Calculated properties

We ran PBEsol on tetragonal Al5P2As3 in I-4m2 and found that its elastic stiffness c13 is 58.96 GPa, its elastic stiffness c33 is 114.6 GPa, its elastic stiffness c44 is 54.24 GPa, its ν (Hill average) is 0.272, its empirically predicted hardness HV is 6.330 GPa and its longitudinal sound velocity vl (polycrystalline) is 6.463 km/s.

We ran PBEsol on tetragonal MgCd2ZnSe4 in P-42m and found that its elastic stiffness c13 is 46.60 GPa, its elastic stiffness c33 is 65.94 GPa, its elastic stiffness c44 is 25.38 GPa, its ν (Hill average) is 0.352, its longitudinal sound velocity vl (polycrystalline) is 3.919 km/s and its transverse wave speed cT in a polycrystalline solid is 1.874 km/s.

When LiLuS2 in I41/amd is calculated with PBEsol, the elastic stiffness c13 is 25.10 GPa, the elastic stiffness c33 is 85.42 GPa, the elastic stiffness c44 is 36.31 GPa, the ν (Hill average) is 0.217, the longitudinal sound velocity vl (polycrystalline) is 4.734 km/s and the transverse wave speed cT in a polycrystalline solid is 2.845 km/s.

We ran N12 on hexagonal HfAg2 in P6/mmm and found that its elastic stiffness c13 is 61.79 GPa, its elastic stiffness c33 is 224.8 GPa, its elastic stiffness c44 is 32.81 GPa, its ν (Hill average) is 0.320, its longitudinal sound velocity vl (polycrystalline) is 3.912 km/s and its transverse wave speed cT in a polycrystalline solid is 2.013 km/s.